| compound | space group | case | functional | remark | result |
|---|---|---|---|---|---|
| lanthanum niobium oxide (LaNb7O12) | P2_1/c | conduction electrons | r²SCAN with spin–orbit coupling | The undoped crystal's own electrons and holes change the coefficient by 10 μV/K or more up to 10¹⁹ per cm³ at 600 K and up to 10²⁰ at 900 K, and the second set's often at heavier doping and lower temperature too. Those values hang on the gap, and on giving electrons and holes the same relaxation time. r2SCAN usually makes a gap too narrow. In the DFT code and without spin-orbit coupling, HSE06 gives these bands a gap of 1.21 eV | S (300 K, doping 1e+18 cm⁻³) -623 uV/K; S (300 K, doping 1e+19 cm⁻³) -425 uV/K; S (300 K, doping 1e+20 cm⁻³) -228 uV/K; S (300 K, doping 1e+21 cm⁻³) -45 uV/K |
| cesium holmium sulfide (CsHoS2) | R-3m | hole carriers | r²SCAN with spin–orbit coupling | - | S (300 K, doping 1e+18 cm⁻³) 524 uV/K; S (300 K, doping 1e+19 cm⁻³) 331 uV/K; S (300 K, doping 1e+20 cm⁻³) 167 uV/K; S (300 K, doping 1e+21 cm⁻³) 65 uV/K |
| hafnium titanate | I4_1/a | conduction electrons | HSE06 with spin–orbit coupling | - | S (300 K, doping 1e+18 cm⁻³) -739 uV/K; S (300 K, doping 1e+19 cm⁻³) -541 uV/K; S (300 K, doping 1e+20 cm⁻³) -342 uV/K; S (300 K, doping 1e+21 cm⁻³) -145 uV/K |
| diarsenic pentasulfide | Fdd2 | hole carriers | HSE06 with spin–orbit coupling | - | S (300 K, doping 1e+18 cm⁻³) 622 uV/K; S (300 K, doping 1e+19 cm⁻³) 424 uV/K; S (300 K, doping 1e+20 cm⁻³) 231 uV/K; S (300 K, doping 1e+21 cm⁻³) 80 uV/K |
| B4 La5 N9 | Pbcm | hole carriers | HSE06 hybrid DFT | - | S (300 K, doping 1e+18 cm⁻³) 590 uV/K; S (300 K, doping 1e+19 cm⁻³) 393 uV/K; S (300 K, doping 1e+20 cm⁻³) 203 uV/K; S (300 K, doping 1e+21 cm⁻³) 59 uV/K |
| verbeekite (palladium diselenide) | - | conduction electrons | r²SCAN with spin–orbit coupling | The undoped crystal's own electrons and holes change the coefficient by 10 μV/K or more up to 10¹⁹ per cm³ at 300 K, up to 10²⁰ at 600 K and up to 10²⁰ at 900 K, and the second set's often at heavier doping and lower temperature too. Those values hang on the gap, and on giving electrons and holes the same relaxation time. r2SCAN usually makes a gap too narrow. HSE06 gives these bands a gap of 0.71 eV | S (300 K, doping 1e+18 cm⁻³) -224 uV/K; S (300 K, doping 1e+19 cm⁻³) -284 uV/K; S (300 K, doping 1e+20 cm⁻³) -128 uV/K; S (300 K, doping 1e+21 cm⁻³) -35 uV/K |
| Au3 S3 Sb1 | R3c | hole carriers | r²SCAN with spin–orbit coupling | - | S (300 K, doping 1e+18 cm⁻³) 466 uV/K; S (300 K, doping 1e+19 cm⁻³) 272 uV/K; S (300 K, doping 1e+20 cm⁻³) 114 uV/K; S (300 K, doping 1e+21 cm⁻³) 61 uV/K |
| magnesium cadmium oxide (MgCd3O4) | Cmmm | hole carriers | r²SCAN with spin–orbit coupling | The undoped crystal's own electrons and holes change the coefficient by 10 μV/K or more up to 10¹⁸ per cm³ at 600 K and up to 10¹⁹ at 900 K, and the second set's often at heavier doping and lower temperature too. Those values, of which some even have their sign reversed, hang on the gap, and on giving electrons and holes the same relaxation time. r2SCAN usually makes a gap too narrow. HSE06 gives these bands a gap of 1.33 eV | S (300 K, doping 1e+18 cm⁻³) 670 uV/K; S (300 K, doping 1e+19 cm⁻³) 473 uV/K; S (300 K, doping 1e+20 cm⁻³) 286 uV/K; S (300 K, doping 1e+21 cm⁻³) 131 uV/K |
| Ba2Te3 | P-1 | holes | r²SCAN with spin–orbit coupling | The undoped crystal's own electrons and holes change the coefficient by 10 μV/K or more up to 10¹⁸ per cm³ at 900 K, and the second set's often at heavier doping and lower temperature too. Those values hang on the gap, and on giving electrons and holes the same relaxation time. r2SCAN usually makes a gap too narrow. HSE06 gives these bands a gap of 1.41 eV | S (300 K, doping 1e+18 cm⁻³) 583 uV/K; S (300 K, doping 1e+19 cm⁻³) 386 uV/K; S (300 K, doping 1e+20 cm⁻³) 203 uV/K; S (300 K, doping 1e+21 cm⁻³) 68 uV/K |
| S1 Sc2 Si1 | R-3m | conduction electrons | r²SCAN with spin–orbit coupling | The undoped crystal's own electrons and holes change the coefficient by 10 μV/K or more up to 10²¹ per cm³ at 300 K, up to 10²¹ at 600 K and up to 10²¹ at 900 K, and the second set's often at heavier doping and lower temperature too. Those values hang on the overlap, and on giving electrons and holes the same relaxation time. r2SCAN can close a real gap. HSE06 gives these bands no gap | S (300 K, doping 1e+18 cm⁻³) -5 uV/K; S (300 K, doping 1e+19 cm⁻³) -5 uV/K; S (300 K, doping 1e+20 cm⁻³) -5 uV/K; S (300 K, doping 1e+21 cm⁻³) -7 uV/K |
| yttrium(III) fluoride | P-3c1 | conduction electrons | r²SCAN with spin–orbit coupling | The electrons are so heavy that they may hop rather than move in bands, which the calculation assumes | S (300 K, doping 1e+18 cm⁻³) -799 uV/K; S (300 K, doping 1e+19 cm⁻³) -601 uV/K; S (300 K, doping 1e+20 cm⁻³) -402 uV/K; S (300 K, doping 1e+21 cm⁻³) -202 uV/K |
| Nb1 P2 S8 | Cmce | hole carriers | r²SCAN with spin–orbit coupling | The undoped crystal's own electrons and holes change the coefficient by 10 μV/K or more up to 10¹⁸ per cm³ at 900 K, and the second set's often at heavier doping and lower temperature too. Those values hang on the gap, and on giving electrons and holes the same relaxation time. r2SCAN usually makes a gap too narrow. HSE06 gives these bands a gap of 2.25 eV; The holes are so heavy that they may hop rather than move in bands, which the calculation assumes | S (300 K, doping 1e+18 cm⁻³) 708 uV/K; S (300 K, doping 1e+19 cm⁻³) 509 uV/K; S (300 K, doping 1e+20 cm⁻³) 309 uV/K; S (300 K, doping 1e+21 cm⁻³) 92 uV/K |
| silver hafnium telluride (Ag4HfTe4) | I-42m | hole carriers | r²SCAN with spin–orbit coupling | - | S (300 K, doping 1e+18 cm⁻³) 515 uV/K; S (300 K, doping 1e+19 cm⁻³) 321 uV/K; S (300 K, doping 1e+20 cm⁻³) 152 uV/K; S (300 K, doping 1e+21 cm⁻³) 66 uV/K |
| silver metasilicate | P2_12_12_1 | conduction electrons | HSE06 with spin–orbit coupling | - | S (300 K, doping 1e+18 cm⁻³) -400 uV/K; S (300 K, doping 1e+19 cm⁻³) -209 uV/K; S (300 K, doping 1e+20 cm⁻³) -66 uV/K |
| YCd4O(BO3)3 | Cm | electrons | HSE06 with spin–orbit coupling | - | S (300 K, doping 1e+18 cm⁻³) -377 uV/K; S (300 K, doping 1e+19 cm⁻³) -189 uV/K; S (300 K, doping 1e+20 cm⁻³) -57 uV/K |
| Rb2 S3 Si1 | C2/m | conduction electrons | HSE06 with spin–orbit coupling | - | S (300 K, doping 1e+18 cm⁻³) -505 uV/K; S (300 K, doping 1e+19 cm⁻³) -309 uV/K; S (300 K, doping 1e+20 cm⁻³) -131 uV/K; S (300 K, doping 1e+21 cm⁻³) -32 uV/K |
| barium phosphinate | Ccce | hole carriers | HSE06 with spin–orbit coupling | - | S (300 K, doping 1e+18 cm⁻³) 607 uV/K; S (300 K, doping 1e+19 cm⁻³) 409 uV/K; S (300 K, doping 1e+20 cm⁻³) 215 uV/K; S (300 K, doping 1e+21 cm⁻³) 59 uV/K |
| Ba3Sb2O | Pbam | electrons | HSE06 with spin–orbit coupling | - | S (300 K, doping 1e+18 cm⁻³) -555 uV/K; S (300 K, doping 1e+19 cm⁻³) -358 uV/K; S (300 K, doping 1e+20 cm⁻³) -168 uV/K; S (300 K, doping 1e+21 cm⁻³) -43 uV/K |
| aluminium nitride | F-43m | conduction electrons | HSE06 with spin–orbit coupling | - | S (300 K, doping 1e+18 cm⁻³) -460 uV/K; S (300 K, doping 1e+19 cm⁻³) -266 uV/K; S (300 K, doping 1e+20 cm⁻³) -100 uV/K; S (300 K, doping 1e+21 cm⁻³) -24 uV/K |
| calcium aluminum tantalum oxide (Ca2AlTaO6) | P2_1/c | hole carriers | r²SCAN with spin–orbit coupling | - | S (300 K, doping 1e+18 cm⁻³) 784 uV/K; S (300 K, doping 1e+19 cm⁻³) 586 uV/K; S (300 K, doping 1e+20 cm⁻³) 388 uV/K; S (300 K, doping 1e+21 cm⁻³) 198 uV/K |
| potassium yttrium copper sulfide (KY2CuS4) | Cmcm | conduction electrons | HSE06 with spin–orbit coupling | - | S (300 K, doping 1e+18 cm⁻³) -472 uV/K; S (300 K, doping 1e+19 cm⁻³) -277 uV/K; S (300 K, doping 1e+20 cm⁻³) -110 uV/K; S (300 K, doping 1e+21 cm⁻³) -23 uV/K |
| scheelite-type sodium rhenate(VII) | - | hole carriers | HSE06 with spin–orbit coupling | - | S (300 K, doping 1e+18 cm⁻³) 689 uV/K; S (300 K, doping 1e+19 cm⁻³) 492 uV/K; S (300 K, doping 1e+20 cm⁻³) 304 uV/K; S (300 K, doping 1e+21 cm⁻³) 161 uV/K |
| indium trinitrate | Cc | conduction electrons | r²SCAN with spin–orbit coupling | The electrons are so heavy that they may hop rather than move in bands, which the calculation assumes | S (300 K, doping 1e+18 cm⁻³) -749 uV/K; S (300 K, doping 1e+19 cm⁻³) -550 uV/K; S (300 K, doping 1e+20 cm⁻³) -351 uV/K; S (300 K, doping 1e+21 cm⁻³) -145 uV/K |
| Ba2 F6 O1 Sn1 | Cc | conduction electrons | HSE06 with spin–orbit coupling | - | S (300 K, doping 1e+18 cm⁻³) -441 uV/K; S (300 K, doping 1e+19 cm⁻³) -247 uV/K; S (300 K, doping 1e+20 cm⁻³) -89 uV/K; S (300 K, doping 1e+21 cm⁻³) -23 uV/K |
| germanium(IV) selenide | Fdd2 | conduction electrons | HSE06 with spin–orbit coupling | - | S (300 K, doping 1e+18 cm⁻³) -598 uV/K; S (300 K, doping 1e+19 cm⁻³) -400 uV/K; S (300 K, doping 1e+20 cm⁻³) -205 uV/K; S (300 K, doping 1e+21 cm⁻³) -35 uV/K |
| magnesium hafnium zirconium nitride (Mg3Hf2ZrN6) | C2/m | conduction electrons | HSE06 with spin–orbit coupling | - | S (300 K, doping 1e+18 cm⁻³) -486 uV/K; S (300 K, doping 1e+19 cm⁻³) -290 uV/K; S (300 K, doping 1e+20 cm⁻³) -118 uV/K; S (300 K, doping 1e+21 cm⁻³) -30 uV/K |
| strontium phosphide (SrP) | P-62m | hole carriers | HSE06 with spin–orbit coupling | - | S (300 K, doping 1e+18 cm⁻³) 472 uV/K; S (300 K, doping 1e+19 cm⁻³) 281 uV/K; S (300 K, doping 1e+20 cm⁻³) 122 uV/K; S (300 K, doping 1e+21 cm⁻³) 33 uV/K |
| strontium calcium oxide (SrCa2O3) | P-3m1 | hole carriers | r²SCAN with spin–orbit coupling | - | S (300 K, doping 1e+18 cm⁻³) 654 uV/K; S (300 K, doping 1e+19 cm⁻³) 457 uV/K; S (300 K, doping 1e+20 cm⁻³) 267 uV/K; S (300 K, doping 1e+21 cm⁻³) 110 uV/K |
| Ba1 Hf1 O6 Sr1 Zr1 | P2_1 | conduction electrons | HSE06 with spin–orbit coupling | - | S (300 K, doping 1e+18 cm⁻³) -471 uV/K; S (300 K, doping 1e+19 cm⁻³) -281 uV/K; S (300 K, doping 1e+20 cm⁻³) -133 uV/K; S (300 K, doping 1e+21 cm⁻³) -50 uV/K |
| C6H8AgIN2 | P-1 | conduction electrons | r²SCAN with spin–orbit coupling | - | S (300 K, doping 1e+18 cm⁻³) -630 uV/K; S (300 K, doping 1e+19 cm⁻³) -432 uV/K; S (300 K, doping 1e+20 cm⁻³) -235 uV/K; S (300 K, doping 1e+21 cm⁻³) -62 uV/K |
| CsLiMoO4 | F-43m | electrons | r²SCAN with spin–orbit coupling | - | S (300 K, doping 1e+18 cm⁻³) -719 uV/K; S (300 K, doping 1e+19 cm⁻³) -521 uV/K; S (300 K, doping 1e+20 cm⁻³) -325 uV/K; S (300 K, doping 1e+21 cm⁻³) -144 uV/K |
| ZrSnO3 | R-3 | electrons | HSE06 with spin–orbit coupling | - | S (300 K, doping 1e+18 cm⁻³) -717 uV/K; S (300 K, doping 1e+19 cm⁻³) -518 uV/K; S (300 K, doping 1e+20 cm⁻³) -320 uV/K; S (300 K, doping 1e+21 cm⁻³) -124 uV/K |